Calculated properties

Calculations on Mg₈CuIn₂ (Immm) with r2SCAN yield an absorption of a small sphere in water (400 to 700 nm) of 7.3 μm²/μm³ and an absorption of a small sphere in water (700 to 1350 nm) of 2.9 μm²/μm³. With the study of a defect in HSE06 (with r2SCAN's lattice and size correction), we obtain for osmium replacing zinc (OsZn) in MgZnSeS (P3m1) a defect's donor level by HSE06, below the conduction-band bottom of 1.55 eV, a defect's acceptor level by HSE06, above the valence-band top of 2.40 eV and a defect's deepest level by HSE06, from the nearer band edge of 1.52 eV. With r2SCAN, we obtain for Ir₄Zn₂InSn (P4/mmm) a mean Bader basin volume (Ir) of 18.8 Å³, a mean Bader basin volume (Zn) of 10.2 Å³, a mean Bader basin volume (In) of 12.8 Å³ and a mean Bader basin volume (Sn) of 13.1 Å³. Calculations on HfFeGa₅ (P4/mmm) with r2SCAN yield a states at the Fermi level per eV per atom of its element (Hf 5d) of 0.46, a states at the Fermi level per eV per atom of its element (Fe 3d) of 0.97, a states at the Fermi level per eV per atom of its element (Ga 4s) of 0.035 and a states at the Fermi level per eV per atom of its element (Ga 4p) of 0.16. With r2SCAN, we obtain for the NaSrBi (10-10) surface (P-62m) (21.6 Å film) a surface energy of 0.64 J/m². Calculations on La₂CoAlO₆ (R-3) (at 600 K) with r2SCAN+U yield a lattice thermal conductivity within one 100 nm grain (a) of 2.5 W/(m K), a lattice thermal conductivity within one 100 nm grain (b) of 2.5 W/(m K) and a lattice thermal conductivity within one 100 nm grain (c) of 3.1 W/(m K). Calculations on ZrTa₂Nb₂ (R-3m) with r2SCAN (remark: metallic, and in good metals electrons carry most of the heat) yield a bulk over shear modulus of 4.60, a longitudinal sound speed of 4.29 km/s, a transverse sound speed of 1.76 km/s, a mean sound speed of 1.99 km/s, a Debye temperature of 223 K and a minimum lattice thermal conductivity of 0.61 W/(m K). Calculations on MgAu₂ (Cmcm) with r2SCAN yield a states at the Fermi level of 0.28 per eV per atom. Calculations on GeAsSe (Pnna) (+1.5% uniaxial strain along [010]) with HSE06+D3(BJ) yield a calculated band gap of 2.33 eV. With r2SCAN, we obtain for SrYAu₂Ge₂ (P-3m1) a field gradient Vzz (Sr) of -1.67 ×10²¹ V/m², a field gradient's asymmetry (Sr) of 0.00, a quadrupole coupling size (Sr) of 12.3 MHz, a highest NQR line (Sr) of 2.06 MHz, a field gradient Vzz (Y) of 0.62 ×10²¹ V/m² and a field gradient's asymmetry (Y) of 0.00. With r2SCAN, against HSE06's band edges, we obtain for iron in an interstitial position (Feᵢ) in ScGa₇N₈ (Cm) a defect's donor level, below the conduction-band bottom of 0.17 eV and a defect's deepest level, from the nearer band edge of 1.26 eV. With r2SCAN, we obtain for AgPdO₂ (Pmmm) an interband ε2 (0.5 eV) of 0.03, an interband ε2 (0.75 eV) of 2.1, an interband ε2 (1 eV) of 6.6, an interband ε2 (1.25 eV) of 8.1, an interband ε2 (1.5 eV) of 7.6 and an interband ε2 (2 eV) of 5.0. Calculations on Y₅Pt₃ (P6₃/mcm) with r2SCAN yield a mean Bader basin volume (Y) of 17.3 Å³ and a mean Bader basin volume (Pt) of 33.9 Å³. With r2SCAN, we obtain for Rb₂PuO₂Cl₄ (C2/m) a largest spin moment on one atom of 1.622 μB. With r2SCAN, we obtain for SrIrIn6 (Pmma) a field gradient Vzz (Sr) of 2.57 ×10²¹ V/m², a field gradient's asymmetry (Sr) of 0.11, a quadrupole coupling size (Sr) of 19.0 MHz and a highest NQR line (Sr) of 3.16 MHz. Calculations on MgTiRh₂ (Fm-3m) with r2SCAN yield a wavelength (dip in reflectance) of 580 nm and a reflectance (dip in reflectance) of 41 %. Calculations on Hf₀.₅₈Ta₀.₃Si₀.₁₂O₂.₁₅ glass with r2SCAN+rVV10 (remark: a learned potential made the glass) yield a harmonic heat capacity (500 K) of 0.350 J/(g K) and a harmonic heat capacity (600 K) of 0.364 J/(g K). With LAK, we obtain for AlSn₃C₃N (Pm) (remark: doubtful: it includes the strain energy of another functional's geometry) a formation energy of 0.35 eV per atom. Calculations on AlGaAs₂(112) (P-4m2) [zincblende (110)] deposited on silicon(110) (Fd-3m), lattice match 3 with r2SCAN+rVV10 yield a work of separation of 2.58 J/m², a shortest distance across of 2.37 Å and an interface dipole of -0.35 eV. With r2SCAN+rVV10, we obtain for CsNaAg2Se2 (P-3m1) a mean electron effective mass of 0.12 electron masses. Calculations on Hf12In3Bi (P4/mmm) with r2SCAN yield a unscreened plasma energy of free electrons of 2.86 eV, a least unscreened plasma energy over polarisations of 2.48 eV, a lowest plasmon of 16.64 eV, a plasmonic quality −ε1/ε2 at 633 nm of 0.26, a sunlight absorbed by an opaque piece of 39 % and a daylight through a 10 nm film of 24 %. Calculations on Zr₄Co₂N (Fd-3m) with r2SCAN yield a net magnetic moment of 0.00 μB per atom. Calculations on Ir₂ZrSi (Cmcm) with r2SCAN with the coupling to phonons yield a Sommerfeld coefficient γ in r2SCAN of 7.66 mJ/(mol K²). Calculations on Be3WN4 (I-42m) with HSE06 yield a calculated band gap of 4.39 eV. Calculations on Fm-3m Ca(111) on I41/amd HfSiO4(101), fit 3 with r2SCAN+rVV10 (remark: this method failed a lab check: work of separation) yield a work of separation of 1.56 J/m². Calculations on GaAl₂As₃ (I-4m2) (at 3 GPa) with PBEsol yield a lowest optical phonon at the zone centre (negative if imaginary) of 73.09 cm⁻¹, a mean lattice thermal conductivity at 300 K of 36.12 W/(m K), a lattice thermal conductivity across the c axis at 300 K of 39.66 W/(m K) and a mean lattice thermal conductivity at 300 K with a single isotope of each element of 36.45 W/(m K). With r2SCAN+U, we obtain for A-site-ordered perovskite CeCu₃Cr₄O₁₂ a site moments (Ce) of 0.04 μB. With r2SCAN, we obtain for CaYMg2 (P4/mmm) a wavelength (dip in reflectance) of 440 nm and a reflectance (dip in reflectance) of 45 %. With r2SCAN, we obtain for wurtzite-derived Zn₃MoN₄ (at 600 K) a cubic forces at classical thermal displacements percent of harmonic of 22, a four phonon percent of heat carrying phonons scattering of 14 and a tunnelling percent of conductivity of 3. With RPA+ on r2SCAN's orbitals, we obtain for platinum interstitial migration in ordered zinc-blende InGaAs₂ (q=+1, unpaired electrons: 1) (remark: The search reached its limit of time before it had tried every likely hop, so a lower path is likelier than usual; r2SCAN's gap at that k-point is only 0.34 eV in one structure, and the RPA is unsure at small gaps; The program warned of lost_moment) a migration barrier (at least along [1 -1 0]) of 0.68 eV. With r2SCAN+rVV10 with HSE06 band edges, we obtain for interstitial Li in HfS2 (R-3m) a transition level above valence band (+1/0) of 1.76 eV and a transition level below conduction band (+1/0) of 0.02 eV. With r2SCAN+U, we obtain for TiNbF6 (I4/mmm) a calculated least direct gap of 0.87 eV.